1. Sr2AuSn [P4/mmm, tetragonal]: r2SCAN meta-GGA strontium electric field gradient (Vzz) -3.84 ×10²¹ V/m², EFG asymmetry (Sr) 0.61, Sr NQCC (absolute value) 28.3 MHz, position of the highest-frequency peak in the strontium NQR spectrum 4.58 MHz, tin electric field gradient (Vzz) 20.6 ×10²¹ V/m², EFG asymmetry (Sn) 0.00
2. Ca2N2Br [C2/c, monoclinic], +1% biaxial strain in the (010) plane: r2SCAN meta-GGA maximum first-shell Ca–neighbour separation r_max 2.733 angstrom, lattice strain Δd/d0 of the (010) planes -0.880 %